Computed values

[the Bethe-Salpeter equation (on r²SCAN's bands)] magnesium cyanamide (space group R-3m), gap: G0W0: lowest singlet exciton binding energy from the Bethe–Salpeter equation = 1.877 eV, first bright exciton energy above S1 = 1484 meV, E(first non-dark singlet) − E(S1) = 1429 meV, total oscillator strength density of the lowest-lying bright exciton = 0.16 per nm³, polarization-maximized oscillator strength of the lowest bright excitonic transition = 0.2 per nm³, energy of the lowest singlet exciton relative to the lowest triplet = 451.8 meV
[the Bethe-Salpeter equation (on r²SCAN's bands)] zircon-type yttrium phosphate, gap: G0W0: lowest singlet exciton binding energy from the Bethe–Salpeter equation = 1.257 eV, first bright exciton energy above S1 = 138 meV, E(first non-dark singlet) − E(S1) = 138 meV, total oscillator strength density of the lowest-lying bright exciton = 6.47 per nm³, polarization-maximized oscillator strength of the lowest bright excitonic transition = 9.7 per nm³, energy of the lowest singlet exciton relative to the lowest triplet = 122.2 meV